Calculated properties

r²SCAN+rVV10 gives NaCl-type AgI a magnetic moment of 0.00 μB/atom.
r2SCAN gives niobium tungsten carbide (Nb₂W₂C₃) in I4/mmm a formation energy of -0.23 eV/atom.
r²SCAN+rVV10 predicts that Ti₂CCl₂ MXene has a density of 3.85 g/cm³, an energy above competing phases of -103 meV/atom, a cohesive energy of 5.70 eV/atom and a states at Fermi level of 0.31 per eV per atom.
DD-r²SCANH with spin-orbit coupling gives MgSnSb₂Br₄ in P3m1 an excess of the least direct gap over the band gap by DD-r2SCANH of 0.00 eV.